DFT results

Task: estimate the r2SCAN+SOC result for Zr-site Hf (site 1 of 2) in Ti2Zr2MoC5 [#160] (1 of 8 replaced).
Answer: electronic DOS in a window of about ±0.4 eV centered on the Fermi energy 0.242 states/eV per atom

Task: estimate the r2SCAN+rVV10 result for W3Co [#223].
Answer: electronic DOS in a window of about ±0.4 eV centered on the Fermi energy 0.753 states/eV per atom, spin polarization P close to the Fermi level -20.63 % and largest atomic spin magnetic moment 1.664 μB

Task: estimate the DFT-r2SCAN result for Se-site Sb in Sr2Fe3O3Se2 [#55] (1 of 8 replaced).
Answer: electronic DOS in a window of about ±0.4 eV centered on the Fermi energy 0.254 states/eV per atom, spin polarization P close to the Fermi level -54.82 %, M_tot per cell 47.84 μB and largest atomic spin magnetic moment 3.496 μB

Q: What does r2SCAN+rVV10 give for Nb4Ru5Ir [P-1]?
A: The electronic DOS in a window of about ±0.4 eV centered on the Fermi energy is 0.636 states/eV per atom.